DFT results

V5Te8 in C2/m, (010) surface by r2SCAN => work function Φ 5.01 eV
CoSn2 in I4/mcm, (100) surface, 12.6 Å film by HSE06 => work function Φ 4.35 eV
Ba3 Si2 Zn4(20-1) surface in C2/m, #12, Ba-terminated, with Zn beneath by r2SCAN => work function Φ 2.05 eV
C5 Ga4 Nb2(0001) surface in R-3m, #166 by r2SCAN => work function Φ 3.50 eV